First-principles data

compound & symmetry & case & functional & remark & result \\
\hline
C14H18CdO12S2 & P-1, triclinic & conduction electrons & r2SCAN with spin–orbit coupling & - & thermoelectric power (TEP) at 300 K with doping of 1e+18 per cubic centimetre -641 uV/K; thermoelectric power (TEP) at 300 K with doping of 1e+19 per cubic centimetre -443 uV/K; thermoelectric power (TEP) at 300 K with doping of 1e+20 per cubic centimetre -247 uV/K; thermoelectric power (TEP) at 300 K with doping of 1e+21 per cubic centimetre -69 uV/K \\
barium divanadate & P-1, triclinic & free holes & r2SCAN with spin–orbit coupling & The holes are so heavy that they may hop rather than move in bands, which the calculation assumes & thermoelectric power (TEP) at 300 K with doping of 1e+18 per cubic centimetre 727 uV/K; thermoelectric power (TEP) at 300 K with doping of 1e+19 per cubic centimetre 528 uV/K; thermoelectric power (TEP) at 300 K with doping of 1e+20 per cubic centimetre 330 uV/K; thermoelectric power (TEP) at 300 K with doping of 1e+21 per cubic centimetre 130 uV/K \\
lithium metagermanate & Cmc2_1, orthorhombic & free holes & r2SCAN with spin–orbit coupling & - & thermoelectric power (TEP) at 300 K with doping of 1e+18 per cubic centimetre 764 uV/K; thermoelectric power (TEP) at 300 K with doping of 1e+19 per cubic centimetre 566 uV/K; thermoelectric power (TEP) at 300 K with doping of 1e+20 per cubic centimetre 369 uV/K; thermoelectric power (TEP) at 300 K with doping of 1e+21 per cubic centimetre 189 uV/K \\
Ta4Ca3O12F2 & R-3m, rhombohedral & conduction electrons & HSE06 with spin–orbit coupling & - & thermoelectric power (TEP) at 300 K with doping of 1e+18 per cubic centimetre -512 uV/K; thermoelectric power (TEP) at 300 K with doping of 1e+19 per cubic centimetre -321 uV/K; thermoelectric power (TEP) at 300 K with doping of 1e+20 per cubic centimetre -170 uV/K; thermoelectric power (TEP) at 300 K with doping of 1e+21 per cubic centimetre -70 uV/K \\
ZnBeSi2P4 & I-4, tetragonal & free holes & r2SCAN with spin–orbit coupling & - & thermoelectric power (TEP) at 300 K with doping of 1e+18 per cubic centimetre 552 uV/K; thermoelectric power (TEP) at 300 K with doping of 1e+19 per cubic centimetre 357 uV/K; thermoelectric power (TEP) at 300 K with doping of 1e+20 per cubic centimetre 180 uV/K; thermoelectric power (TEP) at 300 K with doping of 1e+21 per cubic centimetre 54 uV/K \\
CuCaSb & P6_3/mmc, hexagonal & free holes & r2SCAN with spin–orbit coupling & The undoped crystal's own electrons and holes change the coefficient by 10 μV/K or more up to 10¹⁹ per cm³ at 300 K, up to 10²⁰ at 600 K and up to 10²⁰ at 900 K, and the second set's often at heavier doping and lower temperature too. Those values, of which some even have their sign reversed, hang on the overlap, and on giving electrons and holes the same relaxation time. r2SCAN can close a real gap. HSE06 gives these bands a gap of 0.11 eV & thermoelectric power (TEP) at 300 K with doping of 1e+18 per cubic centimetre -41 uV/K; thermoelectric power (TEP) at 300 K with doping of 1e+19 per cubic centimetre -23 uV/K; thermoelectric power (TEP) at 300 K with doping of 1e+20 per cubic centimetre 41 uV/K \\
NbTaLi2O6 & R3, rhombohedral & free holes & HSE06 with spin–orbit coupling & - & thermoelectric power (TEP) at 300 K with doping of 1e+18 per cubic centimetre 674 uV/K; thermoelectric power (TEP) at 300 K with doping of 1e+19 per cubic centimetre 477 uV/K; thermoelectric power (TEP) at 300 K with doping of 1e+20 per cubic centimetre 292 uV/K; thermoelectric power (TEP) at 300 K with doping of 1e+21 per cubic centimetre 156 uV/K \\
Nb3ZrO6 & R-3, rhombohedral & conduction electrons & HSE06 with spin–orbit coupling & - & thermoelectric power (TEP) at 300 K with doping of 1e+18 per cubic centimetre -713 uV/K; thermoelectric power (TEP) at 300 K with doping of 1e+19 per cubic centimetre -515 uV/K; thermoelectric power (TEP) at 300 K with doping of 1e+20 per cubic centimetre -317 uV/K; thermoelectric power (TEP) at 300 K with doping of 1e+21 per cubic centimetre -123 uV/K \\
AuPdAgF6 & P4_2nm, tetragonal & conduction electrons & r2SCAN with spin–orbit coupling & The undoped crystal's own electrons and holes change the coefficient by 10 μV/K or more up to 10¹⁹ per cm³ at 600 K and up to 10²⁰ at 900 K, and the second set's often at heavier doping and lower temperature too. Those values hang on the gap, and on giving electrons and holes the same relaxation time. r2SCAN usually makes a gap too narrow. HSE06 gives these bands a gap of 1.04 eV & thermoelectric power (TEP) at 300 K with doping of 1e+18 per cubic centimetre -600 uV/K; thermoelectric power (TEP) at 300 K with doping of 1e+19 per cubic centimetre -404 uV/K; thermoelectric power (TEP) at 300 K with doping of 1e+20 per cubic centimetre -221 uV/K; thermoelectric power (TEP) at 300 K with doping of 1e+21 per cubic centimetre -64 uV/K \\
lutetium scandium oxide & P6_3/mmc, hexagonal & conduction electrons & HSE06 with spin–orbit coupling & - & thermoelectric power (TEP) at 300 K with doping of 1e+18 per cubic centimetre -627 uV/K; thermoelectric power (TEP) at 300 K with doping of 1e+19 per cubic centimetre -429 uV/K; thermoelectric power (TEP) at 300 K with doping of 1e+20 per cubic centimetre -232 uV/K; thermoelectric power (TEP) at 300 K with doping of 1e+21 per cubic centimetre -56 uV/K \\
huntite-type yttrium gallium borate & - & conduction electrons & HSE06 with spin–orbit coupling & - & thermoelectric power (TEP) at 300 K with doping of 1e+18 per cubic centimetre -423 uV/K; thermoelectric power (TEP) at 300 K with doping of 1e+19 per cubic centimetre -234 uV/K; thermoelectric power (TEP) at 300 K with doping of 1e+20 per cubic centimetre -107 uV/K; thermoelectric power (TEP) at 300 K with doping of 1e+21 per cubic centimetre -48 uV/K \\
In4SeS5 & Pmmn, orthorhombic & free holes & HSE06 with spin–orbit coupling & - & thermoelectric power (TEP) at 300 K with doping of 1e+18 per cubic centimetre 543 uV/K; thermoelectric power (TEP) at 300 K with doping of 1e+19 per cubic centimetre 347 uV/K; thermoelectric power (TEP) at 300 K with doping of 1e+20 per cubic centimetre 168 uV/K; thermoelectric power (TEP) at 300 K with doping of 1e+21 per cubic centimetre 59 uV/K \\
BaTa2O6 & P-31m & holes & r2SCAN with spin–orbit coupling & - & thermoelectric power (TEP) at 300 K with doping of 1e+18 per cubic centimetre 517 uV/K; thermoelectric power (TEP) at 300 K with doping of 1e+19 per cubic centimetre 321 uV/K; thermoelectric power (TEP) at 300 K with doping of 1e+20 per cubic centimetre 145 uV/K; thermoelectric power (TEP) at 300 K with doping of 1e+21 per cubic centimetre 80 uV/K \\
Bi2Ba5OSe & P4/mmm, tetragonal & conduction electrons & HSE06 with spin–orbit coupling & - & thermoelectric power (TEP) at 300 K with doping of 1e+18 per cubic centimetre -326 uV/K; thermoelectric power (TEP) at 300 K with doping of 1e+19 per cubic centimetre -148 uV/K; thermoelectric power (TEP) at 300 K with doping of 1e+20 per cubic centimetre -43 uV/K \\
SnP4 & P2_1/c, monoclinic & free holes & r2SCAN with spin–orbit coupling & The undoped crystal's own electrons and holes change the coefficient by 10 μV/K or more up to 10²⁰ per cm³ at 300 K, up to 10²⁰ at 600 K and up to 10²¹ at 900 K, and the second set's often at heavier doping and lower temperature too. Those values, of which some even have their sign reversed, hang on the overlap, and on giving electrons and holes the same relaxation time. r2SCAN can close a real gap. HSE06 gives these bands no gap & thermoelectric power (TEP) at 300 K with doping of 1e+18 per cubic centimetre -27 uV/K; thermoelectric power (TEP) at 300 K with doping of 1e+19 per cubic centimetre -27 uV/K; thermoelectric power (TEP) at 300 K with doping of 1e+20 per cubic centimetre -18 uV/K; thermoelectric power (TEP) at 300 K with doping of 1e+21 per cubic centimetre 27 uV/K \\
α-gallium mononitride & - & conduction electrons & HSE06 with spin–orbit coupling & - & thermoelectric power (TEP) at 300 K with doping of 1e+18 per cubic centimetre -291 uV/K; thermoelectric power (TEP) at 300 K with doping of 1e+19 per cubic centimetre -119 uV/K; thermoelectric power (TEP) at 300 K with doping of 1e+20 per cubic centimetre -31 uV/K \\
CdZn3O4 & Pmn21 & electrons & r2SCAN with spin–orbit coupling & The undoped crystal's own electrons and holes change the coefficient by 10 μV/K or more up to 10¹⁸ per cm³ at 900 K, and the second set's often at heavier doping and lower temperature too. Those values hang on the gap, and on giving electrons and holes the same relaxation time. r2SCAN usually makes a gap too narrow. HSE06 gives these bands a gap of 1.98 eV & thermoelectric power (TEP) at 300 K with doping of 1e+18 per cubic centimetre -258 uV/K; thermoelectric power (TEP) at 300 K with doping of 1e+19 per cubic centimetre -98 uV/K; thermoelectric power (TEP) at 300 K with doping of 1e+20 per cubic centimetre -29 uV/K \\
Ca5SrO6 & C2/m, monoclinic & conduction electrons & HSE06 with spin–orbit coupling & - & thermoelectric power (TEP) at 300 K with doping of 1e+18 per cubic centimetre -522 uV/K; thermoelectric power (TEP) at 300 K with doping of 1e+19 per cubic centimetre -326 uV/K; thermoelectric power (TEP) at 300 K with doping of 1e+20 per cubic centimetre -145 uV/K; thermoelectric power (TEP) at 300 K with doping of 1e+21 per cubic centimetre -39 uV/K \\
ZrCaGeO5 & P-1, triclinic & free holes & r2SCAN with spin–orbit coupling & - & thermoelectric power (TEP) at 300 K with doping of 1e+18 per cubic centimetre 740 uV/K; thermoelectric power (TEP) at 300 K with doping of 1e+19 per cubic centimetre 542 uV/K; thermoelectric power (TEP) at 300 K with doping of 1e+20 per cubic centimetre 344 uV/K; thermoelectric power (TEP) at 300 K with doping of 1e+21 per cubic centimetre 144 uV/K \\